{"formula": "HfS2I2", "sg": "P-1", "case": "on the lattice of HfSe2I2", "xc": "LDA", "theoretical smallest direct gap [eV]": 1.380}
{"formula": "Al4Ga3P6As", "sg": "R3m, #160", "case": "+1.2% (0001) biaxial strain", "xc": "r2SCAN", "theoretical smallest direct gap [eV]": 1.829}